Computed values

| formula | symmetry | functional | result |
|---|---|---|---|
| Bi2 Na7 | Pn-3m, #224 | DFT (PBE) | unit cell volume 547.2 Å³; number of atoms in the cell 18; volume per atom 30.40 Å³ |
| N3 Nb1 Ti1 V1 | C2/m, #12 | MACE-MPA-0 (machine-learned potential) | unit-cell volume 232.7 Å³; number of formula units Z 4 |